{"compound": "CaAlF6", "space_group": "Fm-3m, cubic", "method": "HSEsol", "cell volume V [Å³]": 516.3, "number of atoms in the cell": 32}
{"compound": "ordered Al0.4Ga0.6P", "space_group": "R3m, rhombohedral", "method": "MACE-MPA-0 (machine-learned potential)", "conventional cell volume (hexagonal axes, 30 atoms) [Å³]": 624.5, "volume per atom [Å³]": 20.82}
{"compound": "BaPt4Bi12", "space_group": "Im-3, cubic", "method": "r2SCAN+rVV10", "unit cell volume (34 atoms) [Å³]": 984.6}
{"compound": "CaTa8O18F6", "space_group": "Pmmm, orthorhombic", "method": "r²SCAN", "volume of the unit cell (33 atoms) [Å³]": 468.6, "volume per atom [Å³]": 14.20}
{"compound": "RbHSe", "space_group": "P-1, triclinic", "method": "GGA-PBEsol", "cell volume [Å³]": 168.7, "number of formula units Z": 2}
{"compound": "GeO", "space_group": "I4/m, tetragonal", "method": "r2SCAN+rVV10", "conventional cell volume (16 atoms) [Å³]": 268.4, "volume per atom [Å³]": 16.78}
{"compound": "BaLa3Pr2Ni6", "space_group": "P2_1/m, monoclinic", "method": "r²SCAN", "conventional cell volume [Å³]": 573.6, "number of atoms in the cell": 24, "volume per atom [Å³]": 23.90}
{"compound": "ordered CdSn0.5Si0.5As2", "space_group": "I-42m, tetragonal", "method": "MACE-MPA-0 (machine-learned potential)", "conventional cell volume [Å³]": 434.1, "number of atoms in the cell": 16}
{"compound": "Be15Tm6Fe8", "space_group": "Fm-3m, cubic", "method": "GGA-PBE", "volume of the conventional unit cell [Å³]": 1464, "number of formula units Z": 4}
{"compound": "ScCBr", "space_group": "C2/m, monoclinic", "method": "r2SCAN+rVV10", "unit cell volume [Å³]": 221.5, "number of formula units Z": 4}
{"compound": "NiFeHfTi2Mo17S39", "space_group": "P1, triclinic", "method": "r²SCAN", "conventional cell volume [Å³]": 1130, "number of atoms in the cell": 61}
{"compound": "FrRbK2OBr2", "space_group": "I4mm, tetragonal", "method": "r²SCAN", "unit cell volume (Z = 2) [Å³]": 495.1, "volume per atom [Å³]": 35.36}
{"compound": "B1 LiCl", "method": "r²SCAN", "unit cell volume [Å³]": 132.0, "number of formula units Z": 4}
{"compound": "hexagonal P4O10", "method": "r²SCAN", "unit-cell volume (hexagonal axes, 84 atoms) [Å³]": 1454}
{"compound": "Tl2Be3S4", "space_group": "Ibam, orthorhombic", "method": "r2SCAN+rVV10", "unit-cell volume (36 atoms) [Å³]": 684.4, "volume per atom [Å³]": 19.01}
{"compound": "NaNbN2", "space_group": "P21/c", "method": "r²SCAN", "unit-cell volume (Z = 4) [Å³]": 197.0, "volume per atom [Å³]": 12.31}
{"compound": "CrTeI", "space_group": "I41md", "method": "r2SCAN+rVV10", "cell volume V (Z = 8) [Å³]": 704.6}
{"compound": "Tl2Pd5Te2Se4", "space_group": "C2/m, monoclinic", "method": "r²SCAN", "cell volume V [Å³]": 591.0, "number of atoms in the cell": 26}
{"compound": "NiAs-type TiS", "method": "r²SCAN", "conventional cell volume [Å³]": 59.31, "number of formula units Z": 2, "volume per atom [Å³]": 14.83}
{"compound": "Bi2SiO5", "space_group": "Cmc2_1, orthorhombic", "method": "r2SCAN+D4", "volume of the conventional unit cell (32 atoms) [Å³]": 440.3}
{"compound": "CsCd2GaSe4", "space_group": "I-42m, tetragonal", "method": "r2SCAN+D3(BJ)-ATM", "cell volume (Z = 2) [Å³]": 465.6, "volume per atom [Å³]": 29.10}
{"compound": "BaCuO2", "space_group": "Cmcm, orthorhombic", "method": "HSE", "volume of the unit cell (16 atoms) [Å³]": 261.0, "volume per atom [Å³]": 16.31}
{"compound": "Mg2InBi", "space_group": "Pmmn", "method": "SOGGA", "unit cell volume [Å³]": 195.5, "number of atoms in the cell": 8}
{"compound": "Cu5Au3Te", "space_group": "Cmcm, orthorhombic", "method": "r²SCAN", "cell volume (36 atoms) [Å³]": 581.4}
{"compound": "PbCr2O6", "space_group": "P-31m, trigonal", "method": "HSE12s", "unit cell volume (9 atoms) [Å³]": 104.9}
{"compound": "La4SnSe3", "space_group": "I4/mmm", "method": "MACE-MPA-0 (machine-learned potential)", "conventional cell volume (16 atoms) [Å³]": 484.1, "volume per atom [Å³]": 30.25}
{"compound": "ScAs", "space_group": "P6_3/mmc, hexagonal", "method": "r²SCAN", "unit cell volume (Z = 2) [Å³]": 84.48}
{"compound": "BaCaAlTaO6", "space_group": "F-43m, cubic", "method": "r²SCAN", "unit cell volume [Å³]": 480.4, "number of formula units Z": 4}
{"compound": "Ti2CN", "space_group": "P4/mmm, tetragonal", "method": "GFN1-xTB (tight binding)", "volume of the unit cell [Å³]": 38.11, "number of formula units Z": 1, "volume per atom [Å³]": 9.527}
{"compound": "MgBeMn4Se6", "space_group": "P3m1, trigonal", "method": "SevenNet-0 (machine-learned potential)", "unit cell volume [Å³]": 297.7, "number of formula units Z": 1}
{"compound": "Hg3SSeTe", "space_group": "P3m1, trigonal", "method": "GGA-PBEsol", "unit cell volume [Å³]": 177.8, "number of formula units Z": 1, "volume per atom [Å³]": 29.64}
{"compound": "YGa2AlAs4", "space_group": "I-42m, tetragonal", "method": "PET-OMAD-S (machine-learned potential)", "cell volume V (Z = 2) [Å³]": 404.7}